DFT results

Q: What does r2SCAN meta-GGA give for Sr2RhO3 (Immm)?
A: The distance to the next valence band of its spin is 0.02 eV.

Task: estimate the r2SCAN meta-GGA result for FrKF4 (C2/c).
Answer: distance to the next valence band of its spin 0.00 eV

Task: estimate the r2SCAN+U result for CuMnIrO6 (C2/c).
Answer: distance to the next valence band of its spin 0.00 eV

Q: What does r2SCAN+rVV10 give for Ba2CaNpS6 (P2_1/c)?
A: The distance to the next valence band of its spin is 0.00 eV.

Q: What does r2SCAN meta-GGA give for CeNpO2Te (I4mm)?
A: The distance to the next valence band of its spin is 0.34 eV.

Q: What does r2SCAN+U+rVV10 give for CsHgVBr6 (C2)?
A: The distance to the next valence band of its spin is 0.02 eV.

Task: estimate the r2SCAN meta-GGA result for CuSO4 (Pnma).
Answer: distance to the next valence band of its spin 0.00 eV

Task: estimate the r2SCAN+rVV10 result for Rb2CoSe2 (Ibam).
Answer: distance to the next valence band of its spin 0.01 eV

Q: What does r2SCAN meta-GGA give for BaCa2RhO5 (Immm)?
A: The distance to the next valence band of its spin is 0.02 eV.

Q: What does r2SCAN+U give for Mn2Ti3Sn(PO4)6 (R3)?
A: The distance to the next valence band of its spin is 2.36 eV and the distance to the valence top of the other spin is 0.12 eV.

Q: What does r2SCAN+rVV10 give for Rb4CePu3S8 (R-3m)?
A: The distance to the next valence band of its spin is 0.49 eV and the distance to the valence top of the other spin is 2.18 eV.

Q: What does r2SCAN+rVV10 give for Rb3LiCu2Cl8 (C2/m)?
A: The distance to the next valence band of its spin is 0.02 eV.